According to GFN1-xTB (tight binding), Pd7Ti (space group I4/mmm) has a cell volume (Z = 2) of 246.6 Å³.
According to SevenNet-l3i5 (machine-learned potential), Al2InGaO6 (space group R3) has a cell volume (hexagonal axes) of 300.3 Å³, a number of formula units Z of 3 and a volume per atom of 10.01 Å³.
According to PET-OMAD-S (machine-learned potential), CdHg3S2Se2 (space group P3m1) has a cell volume of 215.0 Å³, a number of formula units Z of 1 and a volume per atom of 26.87 Å³.
According to DFT-r2SCAN, GaGe7Zr4 (space group I-4m2) has a cell volume of 435.1 Å³ and a number of atoms in the cell of 24.
At the BEEF-vdW level, Ga7P4Sb3 (space group R3m) shows a cell volume (hexagonal axes, Z = 3) of 1047 Å³ and a volume per atom of 24.93 Å³.
At the DFT-PBEsol level, nickel monosilicide (space group Pmmn) shows a cell volume (4 atoms) of 45.20 Å³.
According to r²SCAN+U, BaV4O9 (space group P2/c) has a cell volume of 336.6 Å³ and a number of atoms in the cell of 28.
At the r²SCAN+rVV10 level, La2Sb3V5 (space group Amm2) shows a cell volume (40 atoms) of 917.2 Å³.